* CuAlF6 (space group R-3, #148): r2SCAN vibrational entropy (50 K) 4.8 J/(mol K), vibrational entropy (100 K) 28.0 J/(mol K), vibrational entropy (200 K) 90.4 J/(mol K), vibrational entropy (298 K) 146.4 J/(mol K), vibrational entropy (600 K) 267.2 J/(mol K), vibrational entropy (1000 K) 364.8 J/(mol K)
* NiCo5O12 (space group P-1, #2): r²SCAN+U+rVV10 vibrational entropy (50 K) 11 J/(mol K), vibrational entropy (100 K) 40 J/(mol K), vibrational entropy (200 K) 130 J/(mol K), vibrational entropy (298 K) 230 J/(mol K), vibrational entropy (600 K) 481 J/(mol K), vibrational entropy (1000 K) 693 J/(mol K)
* CaMgSn (space group P4/nmm, #129): r2SCAN vibrational entropy (50 K) 11.7 J/(mol K), vibrational entropy (100 K) 38.1 J/(mol K), vibrational entropy (200 K) 79.8 J/(mol K), vibrational entropy (298 K) 107.4 J/(mol K), vibrational entropy (600 K) 158.4 J/(mol K), vibrational entropy (1000 K) 196.2 J/(mol K)
* Si5O(PO4)6 (space group R-3): r2SCAN vibrational entropy (50 K) 14 J/(mol K), vibrational entropy (100 K) 76 J/(mol K), vibrational entropy (200 K) 248 J/(mol K), vibrational entropy (298 K) 425 J/(mol K), vibrational entropy (600 K) 868 J/(mol K), vibrational entropy (1000 K) 1274 J/(mol K)
* AlWO4 (space group Cmmm, #65): r²SCAN+U vibrational entropy (50 K) 4.8 J/(mol K), vibrational entropy (100 K) 18.6 J/(mol K), vibrational entropy (200 K) 55.2 J/(mol K), vibrational entropy (298 K) 91.2 J/(mol K), vibrational entropy (600 K) 176.4 J/(mol K), vibrational entropy (1000 K) 247.8 J/(mol K)
* Ca2HfO4 (space group Pbam, #55): r2SCAN vibrational entropy (50 K) 7.0 J/(mol K), vibrational entropy (100 K) 30.1 J/(mol K), vibrational entropy (200 K) 86.8 J/(mol K), vibrational entropy (298 K) 137.9 J/(mol K), vibrational entropy (600 K) 245.7 J/(mol K), vibrational entropy (1000 K) 331.1 J/(mol K)
* HfH2Te (space group R3m, #160): r2SCAN vibrational entropy (50 K) 8.8 J/(mol K), vibrational entropy (100 K) 28.8 J/(mol K), vibrational entropy (200 K) 59.2 J/(mol K), vibrational entropy (298 K) 81.2 J/(mol K), vibrational entropy (600 K) 131.6 J/(mol K), vibrational entropy (1000 K) 176.4 J/(mol K)
* Zn3WN4 (space group I-42m, #121): r2SCAN vibrational entropy (50 K) 11.2 J/(mol K), vibrational entropy (100 K) 44.8 J/(mol K), vibrational entropy (200 K) 110.4 J/(mol K), vibrational entropy (298 K) 164.8 J/(mol K), vibrational entropy (600 K) 282.4 J/(mol K), vibrational entropy (1000 K) 379.2 J/(mol K)